First-principles data

r2SCAN gives KFeNpN3 [P-1] a cohesive energy of 4.78 eV/atom, a volumetric mass density of 5.92 g/cm3 and a formation energy E_f calculated with spin–orbit coupling (SOC) of -0.754 eV/atom.

r²SCAN+rVV10 predicts that CuInUSe3 [Cmcm] has a cohesive energy of 4.42 eV/atom, a volumetric mass density of 7.09 g/cm3 and a formation energy E_f calculated with spin–orbit coupling (SOC) of -0.931 eV/atom.

r2SCAN predicts that Tl2Rh2NpS6 [C2/m] has a cohesive energy of 4.31 eV/atom, a volumetric mass density of 6.79 g/cm3 and a formation energy E_f calculated with spin–orbit coupling (SOC) of -0.900 eV/atom.

r2SCAN predicts that Ba2Sr8In [C2/m] has a cohesive energy of 1.97 eV/atom and a volumetric mass density of 3.11 g/cm3.

r²SCAN+rVV10 predicts that Cs3YU2Te6 [C2/m] has a cohesive energy of 4.21 eV/atom, a volumetric mass density of 5.90 g/cm3 and a formation energy E_f calculated with spin–orbit coupling (SOC) of -1.365 eV/atom.

r2SCAN predicts that K2AgF5 [C2/c] has a cohesive energy of 3.28 eV/atom and a volumetric mass density of 3.30 g/cm3.

AFQMC gives ZnGeP2 [P-4m2] a cohesive energy of 3.329 eV/atom.

AFQMC predicts that wurtzite Si0.5Ge0.5 [P6_3mc] has a cohesive energy of 4.380 eV/atom.

r2SCAN predicts that BaSr2Ga [I4/mmm] has a cohesive energy of 2.33 eV/atom and a volumetric mass density of 3.58 g/cm3.

r²SCAN+rVV10 gives Tl4Ce3PuSe8 [R-3m] a cohesive energy of 4.51 eV/atom, a volumetric mass density of 7.14 g/cm3 and a formation energy E_f calculated with spin–orbit coupling (SOC) of -1.485 eV/atom.

r2SCAN predicts that Mn3Ga [I4/mmm] has a cohesive energy of 3.29 eV/atom.

r2SCAN predicts that Ba4YbRu3O12 [Cm] has a cohesive energy of 5.51 eV/atom, a volumetric mass density of 7.02 g/cm3 and a formation energy E_f calculated with spin–orbit coupling (SOC) of -2.359 eV/atom.

r2SCAN gives Pu2PON [P3m1] a cohesive energy of 5.56 eV/atom, a volumetric mass density of 10.84 g/cm3 and a formation energy E_f calculated with spin–orbit coupling (SOC) of -2.102 eV/atom.